Calculations on a gallium-on-aluminum substitution (Ga_Al) (site 2 of 3) in Al₅Ir₄Ta in #123 (1 out of 20) with DFT-PBEsol yield an energy of substitution of 0.56 eV.
With DFT (LDA), we obtain for a silver-on-titanium substitution (Ag_Ti) in columbite O₂Ti (1 out of 8) (remark: doubtful: it includes the strain energy of another functional's geometry) an energy of substitution of 11.25 eV.
With PET-MAD-S 1.6 (machine-learned potential), we obtain for a gallium-on-tin substitution (Ga_Sn) in Sn₂Sr in #164 (1 out of 18) an energy of substitution of -0.01 eV.
Calculations on an iodine-on-sulfur substitution (I_S) in HgS₂Tl₄ in #2 (1 out of 10) with DFT (r2SCAN) (remark: doubtful) yield an energy of substitution of 0.16 eV.
Calculations on Mo substituting for V (8-fold site) in V5CAs3 in P63/mcm (1 in 20) with DFT-PBEsol yield an energy of substitution of 0.94 eV.
Calculations on Hg substituting for In (3-fold site) in IrIn3 in Cmcm (1 in 18) with DFT (r2SCAN) yield an energy of substitution of 0.56 eV.
With PET-OMat-S (machine-learned potential), we obtain for a zirconium-on-scandium substitution (Zr_Sc) (site 2 of 3) in C₂HfSb₂Sc₃ in #156 (1 out of 12) an energy of substitution of -0.10 eV.
Calculations on a titanium-on-chromium substitution (Ti_Cr) (8-fold site) in Cr₄Te₈V in #164 (1 out of 8) with DFT-PBEsol yield an energy of substitution of -1.75 eV.
Calculations on an indium-on-palladium substitution (In_Pd) in Ni₆PdPt in #123 (1 out of 4) with optPBE-vdW (remark: doubtful: it includes the strain energy of another functional's geometry) yield an energy of substitution of -0.15 eV.
Calculations on a mercury-on-lithium substitution (Hg_Li) in Li₃Mg in #221 (1 out of 24) with SOGGA (remark: doubtful) yield an energy of substitution of -1.04 eV.
With DFT (r2SCAN), we obtain for a niobium-on-tantalum substitution (Nb_Ta) in a sheet of CS₂Ta₂ (1 out of 14) an energy of substitution of 0.04 eV.
With DFT-PBEsol, we obtain for a mercury-on-aluminum substitution (Hg_Al) in AgAl₃Ti₂ in #166 (1 out of 12) an energy of substitution of 0.90 eV.
With PET-OMat-S (machine-learned potential), we obtain for a platinum-on-tin substitution (Pt_Sn) in Ag₂S₄SnZn in #121 (1 out of 4) an energy of substitution of 2.10 eV.
With DFT (LDA), we obtain for a bromine-on-sulfur substitution (Br_S) (6-fold site) in Nb₃S₄ in #176 (1 out of 16) (remark: doubtful: it includes the strain energy of another functional's geometry) an energy of substitution of 1.81 eV.
With mBEEF, we obtain for a bismuth-on-germanium substitution (Bi_Ge) (5-fold site) in Ge₃Pt₄TaY₂ in #21 (1 out of 9) (remark: doubtful: it includes the strain energy of another functional's geometry) an energy of substitution of 1.58 eV.
With DFT (LDA), we obtain for a gallium-on-aluminum substitution (Ga_Al) (next to 2 Ir and 6 Rh) in Al₆IrRh₅ in #12 (1 out of 18) (remark: doubtful: it includes the strain energy of another functional's geometry) an energy of substitution of 0.95 eV.